Calculated properties

Hf2N13Y9 (P4/mmm)
functional: DFT (r2SCAN)
cell volume per atom: 14 Å³ per atom

Y5Si3 (P63/mcm)
functional: rVV10
cell volume per atom: 25 Å³ per atom

Ba5Nb4O15 (P-3m1), Ba migration by the vacancy mechanism, charge: 2, path: the easiest
functional: HSE06 on a learned potential's paths
migration energy: 0.92 eV

O8S2SnTl (R-3)
functional: DFT (r2SCAN)
VB1–VB2 splitting in the spin channel of the VBM: 2.21 eV

GaTi6Zn (Pm-3)
functional: PET-OMAD-S (machine-learned potential)
remark: without LO-TO splitting
highest optical phonon frequency at Γ: 275 1/cm

Cs2F6TlV (R-3m)
functional: r2SCAN+U
density of states effective mass for electrons: 16 m_e
conduction-band effective DOS at 300 K: 1.7e+21 cm^-3
splitting between the lowest CB and the next like-spin CB: 1.58 eV
separation between Ec↑ and Ec↓: 1.20 eV
hole density-of-states effective mass: 25 m_e
NV (300 K): 3.2e+21 cm^-3

moganite (SiO2) (C2/c)
functional: DFT (r2SCAN)
static dielectric constant: 4
experiment: SiO2 (amorphous, silica glass): static permittivity 3.8 (298 K)

RbMoO3(IO3) (rubidium molybdenyl iodate) (Pna2_1), Pr dopant on a Rb site
functional: r2SCAN with HSE06 band edges
remark: further charges may be stable
non-4f unpaired-electron count for net charge +2: 0.00
non-4f unpaired-electron count for net charge +1: 1